Simulation summary

[AM05] CsCl-type lithium auride: cell volume V (2 atoms) = 28.77 Å³, volume per atom = 14.38 Å³
[HSE06] ScV2Al4 (space group I4/mmm): cell volume V (Z = 2) = 220.6 Å³
[PBE+D3(BJ)] MoVS3Se (space group P3m1): cell volume V (6 atoms) = 105.3 Å³
[PBEsol+D3] CdZnSi2As4 (space group I-4): cell volume V = 358.2 Å³, number of formula units Z = 2, volume per atom = 22.39 Å³
[r2SCANh] Ag2FeI4 (space group I-42m): cell volume V = 525.4 Å³, number of formula units Z = 2
[r2SCAN] LiBa2Cu3O6 (space group Fmmm): cell volume V (96 atoms) = 1324 Å³, volume per atom = 13.79 Å³
[BEEF-vdW] Ga2AlPAs2 (space group I-4m2): cell volume V (12 atoms) = 274.8 Å³
[PET-MAD-S 1.6 (machine-learned potential)] KBiSeTe (space group R3m): cell volume V (hexagonal axes) = 406.7 Å³, number of atoms in the cell = 12, volume per atom = 33.90 Å³